First-principles data

| compound | symmetry | case | method | result |
|---|---|---|---|---|
| tetragonal In2Ga2SbAs3 | P4mm, tetragonal | - | PET-OMAD-S (machine-learned potential) | G_Hill 22.23 GPa; Young's modulus (Voigt–Reuss–Hill average) 58.47 GPa; frequency of the highest optical mode at Γ in the computed cell 214.7 cm⁻¹; ν (Hill average) 0.315; vL (polycrystal) 3.493 km/s; shear sound speed (polycrystalline) 1.815 km/s |
| LuCuO2 | R-3m | +2% biaxial strain in the (10-10) plane | MACE-MPA-0 (machine-learned potential) | strain energy per atom 9.249 meV atom⁻¹; ⟨σ∥⟩ (tension positive) 4.933 GPa |